1. Al₄CdSe₇ (space group C2/c, no. 15): r²SCAN formation energy -0.9 eV per atom
2. Rh₂LaGeP (space group P4/nmm, no. 129): r²SCAN interband ε2 (3 eV) 11, interband ε2 (5 eV) 8.9
3. CaGeO3 (space group P-1), Sb on Ge's site, site 2i at 0.15 0.91 0.22: r2SCAN with HSE06 band edges (remark: further charges may be stable) transition level above valence band (+1/-1) 3.58 eV, transition level below conduction band (+1/-1) 1.65 eV
4. AgScP2O7 (space group C2): r²SCAN electronic permittivity 3.24, ionic permittivity 7.03, refractive index 1.80, birefringence 0.027, reflectance below the gap 0.082, electronic polarisability 13.6 Å³ per formula unit